Calculated properties

crystal, space group, case, observed, theory, result
MgMn3Rh4, Pmmm, -, -, r²SCAN, elastic constant (C44) 66.7 GPa; elastic constant (C55) 101 GPa; elastic constant (C66) 97.5 GPa
BaCuIn, Pnma, -, -, r²SCAN, states at the Fermi level 0.19 per eV per atom
AlGaO3, Pna2_1, "Cr_Ga defect, 4a site (0.18, 0.15, 0), most favorable growth conditions for the defect", -, r2SCAN with HSE06 band edges, formation energy with Fermi level at valence band top (charge +3) -2.85 eV; formation energy with Fermi level at valence band top (charge +2) -2.29 eV; formation energy with Fermi level at valence band top (charge +1) -1.14 eV; formation energy with Fermi level at valence band top (charge 0) 1.46 eV; formation energy with Fermi level at valence band top (charge -1) 5.98 eV
ScHf4P5, R-3m, -, -, r²SCAN, mean interband ε2 from 800 to 2500 nm 26
C15 Co2Ta, -, -, -, "BEEF-vdW, with its ensemble's spread", formation energy -0.17 eV/atom
Ag2Sb2Sr, P4/nmm, -, -, r2SCAN+rVV10, resistivity times mean free path along worst axis 148 ×10⁻¹⁶ Ω m²
CNNi6Zn2, P4/mmm, -, -, r²SCAN, field gradient Vzz (Zn) -0.03 ×10²¹ V/m²; field gradient Vzz (C) -0.29 ×10²¹ V/m²; field gradient's asymmetry (C) 0.00; field gradient Vzz (N) 0.44 ×10²¹ V/m²; field gradient's asymmetry (N) 0.00; quadrupole coupling size (N) 0.217 MHz
Ge2O8PaRb3, P-3m1, -, -, r²SCAN, mean Bader charge (Rb) 0.87 e; mean Bader charge (Pa) 3.05 e; mean Bader charge (Ge) 2.41 e; mean Bader charge (O) -1.31 e
TiTaCN, R3m, -, -, r²SCAN, calculated band gap 0.00 eV
AuS3Sb, P2_1/c, -, -, r2SCAN+rVV10, calculated least direct gap slope with log volume 1.86 eV; hydrostatic bulk modulus 16.6 GPa
Cl8Li2SnU, P-1, -, -, r2SCAN+U, electron density of states mass 11 m_e; effective density of conduction states at 300 K 8.9e+20 per cm³; distance to the next conduction band of its spin 0.37 eV; distance to the conduction bottom of the other spin 1.01 eV; hole mass 2.1 m_e; hole density of states mass 3.5 m_e
Si, C2/m, -, Si (Fd-3m): smallest direct gap = 3.48 eV, GW (G0W0@r2SCAN), calculated least direct gap 1.26 eV; quasiparticle weight at valence top 0.77; quasiparticle weight at conduction bottom 0.78